formula & space group & theory & remark & piezoelectric charge constant (d15) [pC/N] & piezoelectric charge constant (d24) [pC/N] & piezoelectric charge constant (d31) [pC/N] & piezoelectric charge constant (d32) [pC/N] & piezoelectric charge constant (d33) [pC/N] \\
\hline
orthorhombic BaZnTe2O7 & Ama2 & DFT-r2SCAN & signs depend on the cell's orientation & -1.0 & -3.6 & -2.2 & -0.2 & 2.9 \\